{"compound": "Li2CrO3", "space_group": "P2/c, no. 13", "method": "r2SCAN+U", "mass density [g/cc]": 3.27}
{"compound": "NaInNb2Te4", "space_group": "P-3m1, no. 164", "method": "r2SCAN+rVV10", "mass density [g/cc]": 6.69, "cohesive energy per atom [eV/atom]": 4.00, "density of states at the Fermi level [per eV per atom]": 0.125}
{"compound": "MgGa2Te4", "space_group": "I-4, no. 82", "method": "r2SCAN", "mass density [g/cc]": 4.90, "cohesive energy per atom [eV/atom]": 2.95}
{"compound": "MnNb2O6", "space_group": "P42/mnm, no. 136", "method": "r2SCAN+U", "mass density [g/cc]": 5.27, "experiment": "MnNb2O6 (manganocolumbite, Pbcn): density = 5.28 g/cm³"}
{"compound": "Sr5PtCdTl", "space_group": "Ima2, no. 46", "method": "r2SCAN", "mass density [g/cc]": 5.52, "cohesive energy per atom [eV/atom]": 2.72, "density of states at the Fermi level [per eV per atom]": 0.649}
{"compound": "PbGd2Te4", "space_group": "P2/m", "method": "r2SCAN+rVV10", "mass density [g/cc]": 6.83, "formation energy with respect to competing phases [meV atom⁻¹]": 39, "cohesive energy per atom [eV/atom]": 4.38}
{"compound": "La3Ag4Si4", "space_group": "Immm", "method": "r2SCAN", "mass density [g/cc]": 6.60, "formation energy with respect to competing phases [meV atom⁻¹]": 29, "cohesive energy per atom [eV/atom]": 4.36, "density of states at the Fermi level [per eV per atom]": 0.42}
{"compound": "Mn5Si3-type Zr5Si3", "space_group": "P63/mcm", "method": "r2SCAN", "mass density [g/cc]": 5.82, "formation energy with respect to competing phases [meV atom⁻¹]": 22, "cohesive energy per atom [eV/atom]": 6.17, "density of states at the Fermi level [per eV per atom]": 0.37, "experiment": "density = 5.88 g/cm³ (hexagonal, theoretical density)"}
{"compound": "Cd2P3I", "space_group": "C2/c, no. 15", "method": "r2SCAN", "mass density [g/cc]": 5.08, "formation energy with respect to competing phases [meV atom⁻¹]": 4, "cohesive energy per atom [eV/atom]": 2.59}
{"compound": "RhPd2H5", "space_group": "I-4m2, no. 119", "method": "PBEsol", "mass density [g/cc]": 8.94, "density of states at the Fermi level [per eV per atom]": 0.22}
{"compound": "SrCd2", "space_group": "Imma, no. 74", "method": "r2SCAN", "mass density [g/cc]": 5.96, "cohesive energy per atom [eV/atom]": 1.69, "density of states at the Fermi level [per eV per atom]": 0.60}
{"compound": "RaSrThSnO6", "space_group": "R3, no. 146", "method": "r2SCAN+rVV10", "mass density [g/cc]": 7.94, "cohesive energy per atom [eV/atom]": 6.13}
{"compound": "Na2Fe2O5", "space_group": "Pbam, no. 55", "method": "r2SCAN+U", "mass density [g/cc]": 3.91, "formation energy with respect to competing phases [meV atom⁻¹]": 134, "density of states at the Fermi level [per eV per atom]": 0.17}
{"compound": "RbCaBr3", "space_group": "Pnma, no. 62", "method": "r2SCAN+rVV10", "mass density [g/cc]": 3.55, "formation energy with respect to competing phases [meV atom⁻¹]": 6, "cohesive energy per atom [eV/atom]": 3.71}
{"compound": "YBiSe3", "space_group": "Pnma, no. 62", "method": "LDA", "mass density [g/cc]": 7.16}
{"compound": "YNi", "space_group": "Cmcm, no. 63", "method": "r2SCAN", "mass density [g/cc]": 6.10, "formation energy with respect to competing phases [meV atom⁻¹]": -41, "cohesive energy per atom [eV/atom]": 4.76, "density of states at the Fermi level [per eV per atom]": 0.74}
{"compound": "Na2CrAs", "space_group": "Cmcm, no. 63", "method": "r2SCAN+rVV10", "mass density [g/cc]": 3.20, "formation energy with respect to competing phases [meV atom⁻¹]": 168, "cohesive energy per atom [eV/atom]": 2.53}
{"compound": "NiAl3", "space_group": "Fm-3m, no. 225", "method": "r2SCAN", "mass density [g/cc]": 4.20, "cohesive energy per atom [eV/atom]": 3.93, "density of states at the Fermi level [per eV per atom]": 0.52, "experiment": "NiAl3 (Pnma): density = 4 g/cm³"}
{"compound": "Bi2Se2ICl", "space_group": "P21/m", "method": "r2SCAN+D3", "mass density [g/cc]": 6.51}
{"compound": "RbCaIrH6", "space_group": "R3m, no. 160", "method": "r2SCAN", "mass density [g/cc]": 4.05, "cohesive energy per atom [eV/atom]": 3.23}
{"compound": "SiSeS", "space_group": "Pna21, no. 33", "method": "r2SCAN+rVV10", "mass density [g/cc]": 3.28, "cohesive energy per atom [eV/atom]": 4.12, "experiment": "SiSeS (phase not stated): density = 2.67 g/cm³ (orthorhombic, shock-synthesised, X-ray density)"}
{"compound": "Na2Rh(OH)6", "space_group": "P-1, no. 2", "method": "r2SCAN+rVV10", "mass density [g/cc]": 3.26, "formation energy with respect to competing phases [meV atom⁻¹]": 4, "cohesive energy per atom [eV/atom]": 3.85}
{"compound": "HfTi8C", "space_group": "Cmmm, no. 65", "method": "r2SCAN", "mass density [g/cc]": 5.74, "formation energy with respect to competing phases [meV atom⁻¹]": 52, "cohesive energy per atom [eV/atom]": 5.32, "density of states at the Fermi level [per eV per atom]": 0.58}
{"compound": "BiBr", "space_group": "C2/m", "method": "r2SCAN+rVV10", "mass density [g/cc]": 6.90, "formation energy with respect to competing phases [meV atom⁻¹]": 17, "cohesive energy per atom [eV/atom]": 2.54}
{"compound": "LiMn6Ge4Bi2", "space_group": "Amm2, no. 38", "method": "r2SCAN", "mass density [g/cc]": 7.41, "cohesive energy per atom [eV/atom]": 3.16, "density of states at the Fermi level [per eV per atom]": 0.481}
{"compound": "TlAgZrTe3", "space_group": "Cmc21, no. 36", "method": "r2SCAN", "mass density [g/cc]": 7.16, "formation energy with respect to competing phases [meV atom⁻¹]": 32, "cohesive energy per atom [eV/atom]": 3.57}
{"compound": "LiPt", "space_group": "P-6m2, no. 187", "method": "r2SCAN", "mass density [g/cc]": 12.34, "cohesive energy per atom [eV/atom]": 4.27, "density of states at the Fermi level [per eV per atom]": 0.28}
{"compound": "Rb4AgPbBi2", "space_group": "Pma2, no. 28", "method": "PBEsol", "mass density [g/cc]": 5.48, "density of states at the Fermi level [per eV per atom]": 0.12}
{"compound": "TiFeSi", "space_group": "P-62m", "method": "PBE", "mass density [g/cc]": 5.56, "formation energy with respect to competing phases [meV atom⁻¹]": 20, "cohesive energy per atom [eV/atom]": 5.64, "density of states at the Fermi level [per eV per atom]": 0.69, "experiment": "TiFeSi (ordered Fe2P-type superstructure, orthorhombic, Ima2): density = 5.51 g/cm³ (X-ray density)"}
{"compound": "LaPd3Pt2", "space_group": "P6222, no. 180", "method": "r2SCAN", "mass density [g/cc]": 12.72, "formation energy with respect to competing phases [meV atom⁻¹]": -3, "cohesive energy per atom [eV/atom]": 5.32, "density of states at the Fermi level [per eV per atom]": 0.83}
{"compound": "Zr3Fe4Ge4", "space_group": "Immm, no. 71", "method": "r2SCAN", "mass density [g/cc]": 7.58, "formation energy with respect to competing phases [meV atom⁻¹]": 36, "cohesive energy per atom [eV/atom]": 5.14, "density of states at the Fermi level [per eV per atom]": 0.49}
{"compound": "SiHBr3·H2O", "space_group": "P1", "method": "rev-vdW-DF2", "mass density [g/cc]": 3.18}